When SrNiOTe [Cmcm] is calculated with DFT (PBEsol), the unit cell volume (Z = 4) is 330.5 Å³ and the volume per atom is 20.66 Å³.
We ran r2SCAN meta-GGA on S6 Sb3 Y1 [P2₁/m] and found that its unit cell volume (20 atoms) is 506.6 Å³.
When ordered Ba₀.₅Ca₀.₅TiO₃ [Fm3̄m] is calculated with MACE-MPA-0 (machine-learned potential), the unit cell volume is 498.6 Å³ and the number of atoms in the cell is 40.
When rhenium heptoxide [P2₁2₁2₁] is calculated with r2SCAN meta-GGA, the unit cell volume (72 atoms) is 1058 Å³ and the volume per atom is 14.70 Å³.
When K1 Ni1 P1 S4 [P4₂/mnm] is calculated with r2SCAN meta-GGA, the unit cell volume is 742.4 Å³, the number of atoms in the cell is 28 and the volume per atom is 26.51 Å³.
When Ca3 O7 Ti2 [Imm2] is calculated with r2SCAN meta-GGA, the unit cell volume (Z = 2) is 289.4 Å³.
We ran r2SCAN meta-GGA on Cl5 O2 U2 [Cmmm] and found that its unit cell volume is 482.7 Å³ and its number of atoms in the cell is 18.
We ran DFT (PBEsol) on cubic Laves phase NbCr₂ and found that its unit cell volume (Z = 8) is 325.7 Å³ and its volume per atom is 13.57 Å³.
When Sr₂(C₂HO₄)₂(C₂O₄)·2H₂O [P2₁/c] is calculated with r2SCAN meta-GGA, the unit cell volume (Z = 2) is 612.6 Å³.
We ran DFT-LDA on B2 Ca1 O6 Sn1 [R3̄] and found that its unit cell volume (hexagonal axes) is 320.3 Å³ and its number of formula units Z is 3.
We ran r2SCAN meta-GGA on Li2 Mn2 O1 Te2 [P2₁/m] and found that its unit cell volume (14 atoms) is 255.8 Å³.
When Zr4TlC2 [Cmcm] is calculated with r2SCAN meta-GGA, the unit cell volume (Z = 4) is 489.7 Å³ and the volume per atom is 17.49 Å³.